crystal & space group & system & functional & result \\
\hline
As4Ga2SiZn & No. 111 & - & r2SCAN+rVV10 & E_form -0.33 eV atom⁻¹ \\
AlCl2CrO2 & No. 25 & -1.5% axial strain in the [010] direction & rev-vdW-DF2 & hole effective mass (harmonic mean over directions) 0.968 m_e; largest local magnetic moment (spin contribution) 2.804 μ_B; total energy per atom referenced to zero strain 2.552 meV atom⁻¹; uniaxial tensile stress (negative in compression) -3.402 GPa \\